Calculated properties

compound; symmetry; system; functional; surface electron affinity (EA) [eV]; lab value
O2Sr; Immm; (100) slab, 18.9 Å film; PBEsol; 1.63; -
moissanite-6H (CSi); -; (11-20) slab, CSi termination above CSi, from the bulk band edges; r2SCAN; 3.73; CSi (6H, P63mc): surface electron affinity = 3.7 eV (300 K)
BiHfSbO6; P-31c; (10-10) surface, ending in half a plane of Bi2O4 over HfSb, from the bulk band edges; r2SCAN; 3.34; -
LiZnPO4·H2O; Pna21; (110) surface, ending in half a plane of Li2H4 over O, from the bulk band edges; HSE06; 1.77; -
Cd3MgSTe3; P3m1; (11-20) slab, 8.9 Å film; PBEsol; 3.69; -
BiIn2S4; P4/nnc; (100) slab, 2 S termination above BiIn2, from the bulk band edges; HSE06; 4.04; -
Al2Ca3O8Ti; P21; (100) slab, a half layer of O termination above 2 O, from the bulk band edges; r2SCAN; 2.89; -
half-Heusler RhSbTi; -; (111) slab, Ti termination above Rh, from the bulk band edges; r2SCAN; 2.94; -
CaNb2O4; Pbcm; (110) slab, 2 Nb termination above 4 O and Ca, from the bulk band edges; r2SCAN; 2.15; -
Ba2In2O5; C2/m; (001) slab, 5.9 Å film; HSE06; 3.28; -
Br9Cr2Cs3; P63/mmc; (10-10) slab, a half layer of Cs termination above Br, from the bulk band edges; r2SCAN+U+rVV10; 3.99; -
MgSn5Te6; C2/m; (010) slab, Sn2Te2 termination above MgSnTe2, from the bulk band edges; r2SCAN+rVV10; 4.25; -